Simulation summary

1. MnPtCoGe (space group F-43m): r2SCAN+SOC magnetic moment 5.98 μB per formula unit
2. MgV2F8 (space group I4/mmm): PBE+U (remark: another spin order may be lower) total magnetic moment 4.00 μB/formula unit
3. MnCoB (space group Pmma): r2SCAN magnetic moment per formula unit 3.95 μB
4. Rb2PtSe2 (space group Immm): r2SCAN+rVV10 magnetic moment per formula unit 0.00 μB
5. ZnGa3SnN5 (space group P2_1): r2SCAN net magnetic moment per formula unit 0.00 μB
6. Co2Cu7 (space group P-31m): PBEsol (remark: another spin order may be lower) net moment 2.75 μB per formula unit
7. Ti2CrN3 (space group P-3m1): SCAN (remark: another spin order may be lower) magnetic moment per formula unit 2.58 μB
8. Na3CrO4 (space group I-42m): MGGAC magnetic moment 1.00 μB per formula unit
9. BaFe2GeSe6 (space group P4212): r2SCAN+rVV10 net moment 0.00 μB/formula unit
10. Ga2TiO5 (space group Pnnm): r2SCAN magnetic moment 0.00 μB per formula unit
11. K2Na8O5 (space group I4/mmm): PBE net magnetic moment 0.00 μB per formula unit
12. WMn2B4 (space group Immm): r2SCAN magnetic moment 4.21 μB/formula unit
13. YMnFe2Co2 (space group Imm2): r2SCAN net moment 11.66 μB per formula unit
14. Mn4SnP10 (space group R3m): PBE (remark: another spin order may be lower) total magnetic moment 13.73 μB/formula unit
15. In31AlN32 (space group Pm-3m): r2SCANh magnetic moment 0.00 μB/formula unit
16. Ba2WPN5 (space group P4/nmm): r2SCAN net moment 0.00 μB/formula unit
17. Fe2Ni4GeSi (space group P4/mmm): LDA (remark: another spin order may be lower) total magnetic moment 5.08 μB/formula unit
18. Ir4Co (space group R-3m): r2SCAN-L net magnetic moment 1.80 μB per formula unit
19. RbNaMg2H6 (space group P4/mmm): r2SCAN net moment 0.00 μB per formula unit
20. Y5CoAu4 (space group P4/mmm): HSE06 (remark: another spin order may be lower) total magnetic moment per formula unit 1.11 μB
21. MoO2 (space group Fm-3m): PBEsol+SOC total spin moment 2.00 μB per formula unit
22. GeNCl (space group Pmn21): r2SCAN+D4 net moment 0.00 μB/formula unit
23. Zr3Rh3AlSn2 (space group P-62m): PBE net moment per formula unit 0.00 μB
24. Th3W4N12 (space group Im-3): r2SCAN total spin moment 0.00 μB/formula unit
25. CaMg2F6 (space group P-31m): r2SCAN total spin moment 0.00 μB/formula unit
26. Li7YZr2N6 (space group P-31m): r2SCAN total magnetic moment 0.00 μB per formula unit
27. Li2LaCu2Si2 (space group R-3m): r2SCAN magnetic moment 0.00 μB/formula unit
28. SrFe2Al2O7 (space group C2/c): r2SCAN magnetic moment 0.00 μB/formula unit
29. Be2IrO4 (space group I-42d): r2SCAN net magnetic moment 0.00 μB per formula unit
30. SbCrF6 (space group R-3): PBEsol (remark: another spin order may be lower) net magnetic moment per formula unit 3.00 μB
31. Ba2Zr2Ni3O8 (space group I4/mmm): PBEsol total magnetic moment per formula unit 0.35 μB
32. cubic Pb2ScTaO6: r2SCAN total magnetic moment 0.00 μB per formula unit